Simulation summary

compound, space group, theory, result
SrTa2N4, Cmcm, DFT-r2SCAN, cell volume V 350.8 Å³; number of formula units Z 4
ordered LiBr0.2Cl0.8, #36, DFT-PBE, cell volume V 874.4 Å³; number of atoms in the cell 40; volume per atom 21.86 Å³
α-quartz silica, -, SCAN, cell volume V 113.2 Å³; number of atoms in the cell 9
Li4OsH6, R-3c, r2SCAN+rVV10, "cell volume V (hexagonal axes, 66 atoms) 571.6 Å³; volume per atom 8.660 Å³"
praseodymium iron antimonide (Pr4Fe3Sb8), #121, DFT-PBE, cell volume V 776.7 Å³; number of formula units Z 2
zinc germanium nitride (ZnGeN2), #194, DFT-r2SCAN, cell volume V (Z = 2) 107.3 Å³
PtCoGeSi, Pmn21, MACE-MPA-0 (machine-learned potential), cell volume V (Z = 2) 114.3 Å³; volume per atom 14.29 Å³
sodium copper manganese sulfide (NaCuMnS2), #156, r2SCAN+rVV10, cell volume V 89.45 Å³; number of atoms in the cell 5